Formula & Symmetry & Functional & Result \\
\hline
Al3ZnSc3Si2 & P-62m & LDA & conventional cell volume 147.2 Å³; number of formula units Z 1; volume per atom 16.35 Å³ \\
AgCs3Te & P63/mmc & r2SCAN+rVV10 & conventional cell volume (10 atoms) 623.1 Å³ \\
MoSe3 (molybdenum triselenide) & P-1 & r2SCAN+rVV10 & conventional cell volume 337.3 Å³; number of atoms in the cell 16 \\
CoPtSmGe2 & P4/nmm & PBE & conventional cell volume (10 atoms) 179.0 Å³ \\
AlCr4Mo & F-43m & r2SCAN & conventional cell volume 303.8 Å³; number of formula units Z 4 \\
V3Ta2CN4 & P3m1 & r2SCAN+rVV10 & conventional cell volume (10 atoms) 96.24 Å³; volume per atom 9.624 Å³ \\
ZrInMnF7 & Cmcm & r2SCAN+U & conventional cell volume 606.0 Å³; number of atoms in the cell 40 \\
ZrOs2 & P63/mmc & r2SCAN & conventional cell volume 200.8 Å³; number of formula units Z 4 \\
WTa2Te6 & C2/m & rev-vdW-DF2 & conventional cell volume (18 atoms) 470.9 Å³ \\
C7H4Cl2O & P21 & rVV10 & conventional cell volume (28 atoms) 339.7 Å³ \\
CaMg2Ti2O7 & Cmc21 & r2SCAN & conventional cell volume 510.2 Å³; number of formula units Z 4; volume per atom 10.63 Å³ \\
L12 Cu3Pt & - & MACE-MPA-0 (a learned potential that was trained on PBE), at its own relaxed structure and not DFT's & conventional cell volume (4 atoms) 51.92 Å³; volume per atom 12.98 Å³ \\